At the SevenNet-0 (machine-learned potential) level, Mg1 O6 Si2 Zn1 [I222, #23] shows an average volume per atom of 14.4 Å³ per atom.

According to rev-vdW-DF2, Cr1 Se8 Ti3 [P-3m1, #164] has an average volume per atom of 21.1 Å³ per atom.

According to r2SCAN+rVV10, Co4 Ni3 Pt3 [P3m1, #156] has an average volume per atom of 12.3 Å³ per atom.

At the DFT-r2SCAN level, Ag4 O12 Si5 [I-4, #82] shows an average volume per atom of 23.0 Å³ per atom.

At the r2SCAN+rVV10 level, C9H9N [P21/c, #14] shows an average volume per atom of 9.3 Å³ per atom.

At the DFT-r2SCAN level, Co1 Eu2 O14 S2 Te2 [P-1, #2] shows an average volume per atom of 13.9 Å³ per atom.

At the DFT-r2SCAN level, ZrRu2Sn [Fm-3m] shows an average volume per atom of 16.7 Å³ per atom.

At the BEEF-vdW level, Hf2SnSb3 [P-4m2] shows an average volume per atom of 24.3 Å³ per atom.

According to DFT-PBEsol, Ba3 In2 Sb4 [C2/m, #12] has an average volume per atom of 35.3 Å³ per atom.

At the PET-OMat-S (machine-learned potential) level, Na1 S1 Sc1 Se1 [P3m1, #156] shows an average volume per atom of 24.2 Å³ per atom.

According to SG4, SrRh2SiAs [I4mm] has an average volume per atom of 17.8 Å³ per atom.

According to DFT-r2SCAN, Pd4 Pt15 Rh1 [P4/mmm, #123] has an average volume per atom of 15.1 Å³ per atom.